Computed values

[HSE12s] Y2VCu3 in R-3m: volume of the conventional unit cell (hexagonal axes) = 342.1 Å³, number of atoms in the cell = 18